Simulation summary

formula; space group; theory; result
B3 Cr2; Cmcm; r²SCAN; resistivity times mean free path along worst axis 28.0 ×10⁻¹⁶ Ω m²
Cr3Mn3Ni16Si7; R3m; r²SCAN; "resistivity times mean free path along worst axis 32.0 ×10⁻¹⁶ Ω m²; spin polarisation of current -6 %"
La8Ni2Ru; C2/m; r²SCAN; "resistivity times mean free path along worst axis 39.1 ×10⁻¹⁶ Ω m²; spin polarisation of current -4 %"
Co2 Ga3 V1; P4/mmm; r²SCAN; resistivity times mean free path along worst axis 33.5 ×10⁻¹⁶ Ω m²
Ir3 W1 Y2; P63/mmc; r²SCAN; resistivity times mean free path along worst axis 19.9 ×10⁻¹⁶ Ω m²
Ca1 Cu3 Zn2; Cmcm; r²SCAN; resistivity times mean free path along worst axis 22.5 ×10⁻¹⁶ Ω m²
Ba3 P4 Pd4; Pmmm; r²SCAN; resistivity times mean free path along worst axis 39.6 ×10⁻¹⁶ Ω m²
SrPt3Al2; P6/mmm; r²SCAN; resistivity times mean free path along worst axis 36.4 ×10⁻¹⁶ Ω m²
Mg1 Mn2 Pt9; P4/mmm; r²SCAN; resistivity times mean free path along worst axis 15.1 ×10⁻¹⁶ Ω m²
La1 Ni1 Pd1 Sn2; P4/nmm; r²SCAN; resistivity times mean free path along worst axis 18.7 ×10⁻¹⁶ Ω m²
Pd8SiBi2; C2/m; r²SCAN; resistivity times mean free path along worst axis 27.1 ×10⁻¹⁶ Ω m²
As1 Sb1 Ti2 Zr2; I4mm; r²SCAN; resistivity times mean free path along worst axis 49.7 ×10⁻¹⁶ Ω m²
TiRhAl; P63/mmc; r²SCAN; resistivity times mean free path along worst axis 26.2 ×10⁻¹⁶ Ω m²
Ga1 Ir1 V2; Immm; r²SCAN; resistivity times mean free path along worst axis 35.8 ×10⁻¹⁶ Ω m²
Fe2 Gd1 Ge2; I4/mmm; r²SCAN; "resistivity times mean free path along worst axis 20.0 ×10⁻¹⁶ Ω m²; spin polarisation of current 64 %"
Al2 Fe1 Ni5; Pbam; r²SCAN; "resistivity times mean free path along worst axis 20.4 ×10⁻¹⁶ Ω m²; spin polarisation of current 44 %"
Ag1 Au1 Pd6; P4/mmm; r²SCAN; "resistivity times mean free path along worst axis 8.62 ×10⁻¹⁶ Ω m²; spin polarisation of current 6 %"